Calculated properties

Formula	Symmetry	Functional	Result
Rb2PtI6	Fm-3m	DFT (PBE)	volume of the unit cell (Z = 4) 1559 Å³
Sr2(BH4)I3	P3m1	r2SCAN meta-GGA	volume of the unit cell (10 atoms) 260.2 Å³; volume per atom 26.02 Å³